Simulation summary

| Formula | Space group | Method | Remark | Result |
|---|---|---|---|---|
| IrLaO₄ | No. 14 | r2SCAN | - | maximum local magnetic moment 0.74 μB; min(E_non-FM) − E_FM -26 meV per magnetic atom |
| Fe₅O₈ | No. 212 | r2SCAN | - | maximum local magnetic moment 3.53 μB; saturation magnetization 0.33 T; Fermi-level spin polarization magnitude 100 %; min(E_non-FM) − E_FM -384 meV per magnetic atom |
| NiTh2Te6 | Pm | r2SCAN | - | maximum local magnetic moment 0.43 μB; saturation magnetization 0.00 T; Fermi-level spin polarization magnitude 0.00 %; min(E_non-FM) − E_FM -7 meV per magnetic atom |
| SnZr₇Fe₈Ca₁₂Si₄O₄₈ | No. 2 | r²SCAN+U | - | maximum local magnetic moment 3.78 μB; saturation magnetization 0.00 T; min(E_non-FM) − E_FM -14 meV per magnetic atom |
| Fe2TcIn | I4/mmm | r2SCAN | the magnetic order is undecided | maximum local magnetic moment 2.77 μB; saturation magnetization 0.87 T; Fermi-level spin polarization magnitude 14 %; min(E_non-FM) − E_FM 0.0 meV per magnetic atom |
| Rb16CoFe15F48 | Fmmm | r²SCAN+U | - | maximum local magnetic moment 3.44 μB; saturation magnetization 0.01 T; min(E_non-FM) − E_FM -33 meV per magnetic atom |
| Co2CuGe2 | Pnma | r2SCAN | - | maximum local magnetic moment 1.09 μB; saturation magnetization 0.00 T; Fermi-level spin polarization magnitude 0.00 %; min(E_non-FM) − E_FM -30 meV per magnetic atom |
| Ga₂Mn | No. 123 | r2SCAN | - | maximum local magnetic moment 2.53 μB; saturation magnetization 0.00 T; Fermi-level spin polarization magnitude 0.00 %; min(E_non-FM) − E_FM -30 meV per magnetic atom |
| Mn₅N₃ | No. 139 | r2SCAN | - | maximum local magnetic moment 3.39 μB; saturation magnetization 0.00 T; Fermi-level spin polarization magnitude 0.00 %; min(E_non-FM) − E_FM -207 meV per magnetic atom |
| MnCaC | No. 129 | r2SCAN | - | maximum local magnetic moment 1.88 μB; saturation magnetization 0.00 T; Fermi-level spin polarization magnitude 0.00 %; min(E_non-FM) − E_FM -12 meV per magnetic atom |
| Bi24Cu7FeO48 | C2 | r²SCAN+U | - | maximum local magnetic moment 3.03 μB; saturation magnetization 0.05 T |
| SnFeBa | No. 51 | r2SCAN | - | maximum local magnetic moment 3.05 μB; Fermi-level spin polarization magnitude 19 % |
| CoNiYO₄ | No. 62 | r²SCAN+U | - | maximum local magnetic moment 2.75 μB; saturation magnetization 0.00 T; min(E_non-FM) − E_FM -48.7 meV per magnetic atom |